Computed values

| Crystal | Symmetry | Method | Result |
|---|---|---|---|
| CeCoOs | Imma, orthorhombic | DFT-r2SCAN | V$_{zz}$(Co) -4.17 ×10²¹ V/m²; asymmetry parameter of the electric field gradient at Co 0.55; magnitude of the Co quadrupole coupling constant 42.3 MHz; highest nuclear quadrupole resonance frequency of cobalt 8.78 MHz |
| Rb$_4$HgP$_2$S$_8$ | P$\bar{1}$, triclinic | r2SCAN+rVV10 | V$_{zz}$(P) 3.75 ×10²¹ V/m²; asymmetry parameter of the electric field gradient at P 0.12 |
| Gd$_3$NbO$_7$ | C222$_1$, orthorhombic | DFT-r2SCAN | V$_{zz}$(Nb) 10.8 ×10²¹ V/m²; asymmetry parameter of the electric field gradient at Nb 0.11; magnitude of the Nb quadrupole coupling constant 83.7 MHz; highest nuclear quadrupole resonance frequency of niobium 13.9 MHz |
| C$_6$H$_8$CdI$_2$N$_4$ | C2/c, monoclinic | r2SCAN+rVV10 | V$_{zz}$(Cd) -8.90 ×10²¹ V/m²; asymmetry parameter of the electric field gradient at Cd 0.06; V$_{zz}$(I) -17.9 ×10²¹ V/m²; asymmetry parameter of the electric field gradient at I 0.06; magnitude of the I quadrupole coupling constant 298 MHz; highest nuclear quadrupole resonance frequency of iodine 89.4 MHz |
| TaS$_2$ | P6$_3$/mmc, hexagonal | r2SCAN+rVV10 | V$_{zz}$(Ta) -16.2 ×10²¹ V/m²; asymmetry parameter of the electric field gradient at Ta 0.00; magnitude of the Ta quadrupole coupling constant 1238 MHz; highest nuclear quadrupole resonance frequency of tantalum 265 MHz; V$_{zz}$(S) -3.57 ×10²¹ V/m²; asymmetry parameter of the electric field gradient at S 0.00 |
| ThNiPH | P4/nmm | DFT-r2SCAN | V$_{zz}$(Th) 13.0 ×10²¹ V/m²; asymmetry parameter of the electric field gradient at Th 0.00; magnitude of the Th quadrupole coupling constant 978 MHz; highest nuclear quadrupole resonance frequency of thorium 293 MHz; V$_{zz}$(Ni) 2.30 ×10²¹ V/m²; asymmetry parameter of the electric field gradient at Ni 0.00 |
| La$_4$CuN | Pmmn, orthorhombic | DFT-r2SCAN | V$_{zz}$(Cu) 5.78 ×10²¹ V/m²; asymmetry parameter of the electric field gradient at Cu 0.78; magnitude of the Cu quadrupole coupling constant 30.8 MHz; highest nuclear quadrupole resonance frequency of copper 16.9 MHz; V$_{zz}$(N) 1.63 ×10²¹ V/m²; asymmetry parameter of the electric field gradient at N 0.35 |
| HgInTeI | P3m1, trigonal | r2SCAN+rVV10 | V$_{zz}$(I) -3.48 ×10²¹ V/m²; asymmetry parameter of the electric field gradient at I 0.00; magnitude of the I quadrupole coupling constant 57.8 MHz; highest nuclear quadrupole resonance frequency of iodine 17.3 MHz |
| Ca2Pd5Sn | I4mm | DFT-r2SCAN | V$_{zz}$(Ca) 1.08 ×10²¹ V/m²; asymmetry parameter of the electric field gradient at Ca 0.21; magnitude of the Ca quadrupole coupling constant 1.06 MHz; highest nuclear quadrupole resonance frequency of calcium 0.227 MHz; V$_{zz}$(Sn) 6.61 ×10²¹ V/m²; asymmetry parameter of the electric field gradient at Sn 0.00 |
| C$_{13}$H$_{24}$ClNO | P$\bar{1}$, triclinic | r2SCAN+rVV10 | V$_{zz}$(O) -13.9 ×10²¹ V/m²; asymmetry parameter of the electric field gradient at O 0.85; magnitude of the O quadrupole coupling constant 8.63 MHz; highest nuclear quadrupole resonance frequency of oxygen 2.34 MHz; V$_{zz}$(N) -0.45 ×10²¹ V/m²; asymmetry parameter of the electric field gradient at N 0.92 |
| Sc$_3$Zn$_3$Ga$_2$ | Cmcm, orthorhombic | DFT-r2SCAN | V$_{zz}$(Ga) 4.36 ×10²¹ V/m²; asymmetry parameter of the electric field gradient at Ga 0.11; magnitude of the Ga quadrupole coupling constant 18.0 MHz; highest nuclear quadrupole resonance frequency of gallium 9.04 MHz |
| NiZn$_6$ | Cmcm, orthorhombic | DFT-r2SCAN | V$_{zz}$(Ni) -0.67 ×10²¹ V/m²; asymmetry parameter of the electric field gradient at Ni 0.14; magnitude of the Ni quadrupole coupling constant 2.63 MHz; highest nuclear quadrupole resonance frequency of nickel 1.32 MHz |
| Ca$_3$TeSe$_2$ | Immm, orthorhombic | r2SCAN+rVV10 | V$_{zz}$(Te) 3.40 ×10²¹ V/m²; asymmetry parameter of the electric field gradient at Te 0.02; V$_{zz}$(Se) -1.13 ×10²¹ V/m²; asymmetry parameter of the electric field gradient at Se 0.81 |
| LaY$_4$Cu$_5$ | P4/mmm, tetragonal | DFT-r2SCAN | V$_{zz}$(La) -9.70 ×10²¹ V/m²; asymmetry parameter of the electric field gradient at La 0.00; magnitude of the La quadrupole coupling constant 48.3 MHz; highest nuclear quadrupole resonance frequency of lanthanum 10.4 MHz |
| Fr$_2$NiH$_6$ | Fm$\bar{3}$m, cubic | DFT-r2SCAN | V$_{zz}$(Fr) 0.00 ×10²¹ V/m²; V$_{zz}$(Ni) 0.00 ×10²¹ V/m²; V$_{zz}$(H) 1.19 ×10²¹ V/m²; asymmetry parameter of the electric field gradient at H 0.00; magnitude of the H quadrupole coupling constant 0.082 MHz; highest nuclear quadrupole resonance frequency of hydrogen 0.062 MHz |
| HfCoSn | P$\bar{6}$2m, hexagonal | DFT-r2SCAN | V$_{zz}$(Hf) 8.81 ×10²¹ V/m²; asymmetry parameter of the electric field gradient at Hf 0.65; magnitude of the Hf quadrupole coupling constant 718 MHz; highest nuclear quadrupole resonance frequency of hafnium 147 MHz; V$_{zz}$(Sn) -4.36 ×10²¹ V/m²; asymmetry parameter of the electric field gradient at Sn 0.50 |